Computed values

Compound	Symmetry	Functional	Result
Ti2Fe3As2	R3m	r2SCAN	hole Frohlich coupling 0.295; hole polaron binding 14 meV; hole polaron mass 0.85 m_e; mean longitudinal polar phonon 46 meV
MoY$_{2}$O$_{6}$	C2/c	r2SCAN	hole Frohlich coupling 5.75; mean longitudinal polar phonon 64 meV
K$_{2}$ZrI$_{6}$O$_{18}$	R$\bar{3}$	r2SCAN	hole Frohlich coupling 7.32; mean longitudinal polar phonon 43 meV
Sc$_{4}$O$_{4}$S$_{3}$	Amm2	r2SCAN	hole Frohlich coupling 1.74; hole polaron binding 85 meV; hole polaron mass 1.0 m_e; mean longitudinal polar phonon 47 meV